{"compound": "B-Ta2O5", "space_group": "C2/c", "system": "-1.5% biaxial strain in the (001) plane", "method": "DFT (r2SCAN)", "static εr": 29.2, "lab value": "unstrained Ta2O5 (phase not stated): static permittivity = 25 (bulk material)"}
{"compound": "Ru2Ni3Ag", "space_group": "P4/mmm", "method": "DFT (r2SCAN)", "remark": "without LO-TO splitting", "ω_max(Γ) [cm⁻¹]": 255}
{"compound": "Hf2TaN4", "space_group": "Fd-3m", "method": "DFT (r2SCAN)", "wavelength at the reflectance minimum [nm]": 630, "dip reflectance [%]": 9}
{"compound": "NiPdIn₂", "space_group": "Pmm2", "system": "under biaxial strain of -0.5% in the (001) plane", "method": "GAM", "average DOS within approximately ±0.4 eV of the Fermi level [states/eV per atom]": 0.435, "E_strained − E_unstrained [meV atom⁻¹]": 0.684, "mean in-plane stress (negative in compression) [GPa]": -1.092}
{"compound": "CaMg₅Bi₄", "space_group": "P3̄m1", "system": "CB electrons", "method": "HSE06 + SOC", "thermopower S with 1e+18 carriers/cm³ at 300 K [μV/K]": -66, "thermopower S with 1e+19 carriers/cm³ at 300 K [μV/K]": -100, "thermopower S with 1e+20 carriers/cm³ at 300 K [μV/K]": -116, "thermopower S with 1e+21 carriers/cm³ at 300 K [μV/K]": -16}
{"compound": "InP", "system": "Sn migration by the interstitial mechanism, zinc-blende, charge 0", "method": "CCSD(T) embedded in RPA+", "3D migration barrier [eV]": 0.78}
{"compound": "LaAgNb₂O₇", "space_group": "I4̄m2", "method": "hybrid DFT (HSE06)", "optical permittivity ε_opt": 4.28, "RI": 2.07, "birefringence": 0.014, "sub-bandgap reflectance": 0.121, "optical polarizability [Å³ per formula unit]": 20.2}
{"compound": "C₆Br₂F₄", "space_group": "P2₁/c", "method": "r2SCAN+rVV10", "shortest C–F distance [Å]": 1.33, "dNN(C–C) [Å]": 1.39, "shortest C–Br distance [Å]": 1.87}
{"compound": "Mg₆RhPt₂", "space_group": "P3̄m1", "method": "DFT (r2SCAN)", "N(EF) with SOC [per eV per atom]": 0.42, "cohesive energy per atom with spin-orbit coupling (SOC) [eV per atom]": 3.43}
{"compound": "PdO₂F", "space_group": "C222₁", "method": "PBEsol+DMFT", "largest lasting magnetic moment of any d shell in the paramagnetic regime [Bohr magnetons]": 0.711, "largest instantaneous d-shell magnetic moment [Bohr magnetons]": 1.277}
{"compound": "Cs₂CdH₂Br₆", "space_group": "C2/m", "method": "hybrid DFT (HSE06)", "theoretical Eg [eV]": 3.82}
{"compound": "LaSc₄", "space_group": "I4/m", "method": "DFT (r2SCAN)", "mean La Bader volume [Å^3]": 34.0, "mean Sc Bader volume [Å^3]": 23.9}
{"compound": "1T-hafnium disulfide", "space_group": "P3̄m1", "method": "r2SCAN+rVV10 and r2SCAN", "frequency of the most intense Raman mode [cm⁻¹]": 335, "strongest Raman peak area as % of total spectral area": 78, "Raman scattering efficiency S of the strongest mode [×10⁻⁹ per cm per sr]": 2100, "total Raman scattering efficiency [×10⁻⁹ per cm per sr]": 2700, "average electronic contribution to the dielectric constant": 7.51, "lab value": "electronic permittivity = 6.2 (CdI2 type, in the basal plane, 298 K, infrared reflectance)"}
{"compound": "Cu₂ZnSiSe₂S₂", "space_group": "Fmm2", "system": "at a temperature of 300 K", "method": "DFT (r2SCAN)", "intragranular κ_lat along the a axis (grain size 100 nm) [W/(m K)]": 2.8, "lattice thermal conductivity along the b axis within a single 100 nm grain [W/(m K)]": 2.9, "lattice contribution to the thermal conductivity along c within one grain of size 100 nm [W/(m K)]": 2.2}
{"compound": "NaBaCdSb", "space_group": "P4̄3m", "method": "DFT (PBEsol)", "enthalpy of formation [eV per atom]": -0.44}
{"compound": "TaNiAs", "space_group": "Pnma", "system": "electrons", "method": "HSE06 + SOC", "peak thermoelectric power factor per relaxation time at 300 K [×10¹⁰ W/(m K² s)]": 16, "peak thermoelectric power factor per relaxation time at 600 K [×10¹⁰ W/(m K² s)]": 52, "peak thermoelectric power factor per relaxation time at 900 K [×10¹⁰ W/(m K² s)]": 71}